Calculated properties

crystal  space group  method  total magnetic moment [μB per formula unit]
Mg2Cd3TeS4  Cm  r²SCAN+rVV10  0.00